Calculated properties

ScW15Rh48 [Fmm2, orthorhombic]
functional: r2SCAN
volume per atom: 14.1 Å3/atom

Li2S(111) [Fm-3m] grown on Rb2PtCl6(111) [Fm-3m]
functional: r2SCAN+rVV10
W_sep: 0.36 J/m2
minimum atom–atom distance between film and substrate: 2.60 Å
interfacial dipole shift: -0.14 eV

Sc2YGaN4 [C2/m, monoclinic]
functional: HISS
polycrystalline transverse sound velocity: 4.808 km s⁻¹
Debye temperature derived from elastic moduli: 701.8 K

NpBr6Cl [C2/m, monoclinic]
functional: r2SCAN+rVV10
energy offset ΔE to the next same-spin valence band: 0.00 eV